Simulation summary

* Y6Co2Ge (Immm): r2SCAN meta-GGA elastic constant (C44) 33.8 GPa, elastic constant (C55) 21.6 GPa, elastic constant (C66) 29.4 GPa